Calculated properties

When hexagonal RbZnAs [P63/mmc] is calculated with PBEsol, the formation energy from the elements is -0.41 eV/atom.

When cubic K2NpTaO6 [Fm-3m] is calculated with r²SCAN+U, the potassium electric field gradient (V_zz) is 0.093 ×10²¹ V/m², the asymmetry parameter η of the K EFG tensor is 0.00, the magnitude of C_Q(K) is 0.136 MHz, the highest ν_NQR(K) is 0.068 MHz, the tantalum electric field gradient (V_zz) is 0.81 ×10²¹ V/m² and the asymmetry parameter η of the Ta EFG tensor is 0.00.

When Ta4FeP [P4/mcc] is calculated with r2SCAN (remark: without LO-TO splitting), the ω_max(Γ) is 363 1/cm.

When monoclinic CoNiCu8 [P2/m] is calculated with r2SCAN, the formation energy from the elements is 0.04 eV/atom.

We ran MACE-MPA-0 (machine-learned potential) on orthorhombic SnSi2 [Imma] (under biaxial strain of -2.25% in the (001) plane) and found that its cell volume per atom is 24.2 Å3/atom.

When rhombohedral SmZnPO [R-3m] is calculated with r2SCAN, the Bader partial charge averaged over Sm sites is 2.06 e, the Bader partial charge averaged over Zn sites is 0.65 e, the Bader partial charge averaged over P sites is -1.31 e and the Bader partial charge averaged over O sites is -1.41 e.

When orthorhombic LiLa2Ge4Si2 [Cmmm] is calculated with r2SCAN, the hyperbolic window width is 0.00 eV and the average interband dielectric loss factor ε″ over the 800–2500 nm band is 41.

We ran r2SCAN on hexagonal ordered Y2Sn0.5Ge0.5N [P-6m2] and found that its orbital-resolved DOS at E_F for Y 4d (eV⁻¹ per Y atom) is 0.40, its orbital-resolved DOS at E_F for Sn 5s (eV⁻¹ per Sn atom) is 0.014, its orbital-resolved DOS at E_F for Sn 5p (eV⁻¹ per Sn atom) is 0.18, its orbital-resolved DOS at E_F for Ge 4s (eV⁻¹ per Ge atom) is 0.008, its orbital-resolved DOS at E_F for Ge 4p (eV⁻¹ per Ge atom) is 0.22 and its orbital-resolved DOS at E_F for N 2p (eV⁻¹ per N atom) is 0.020.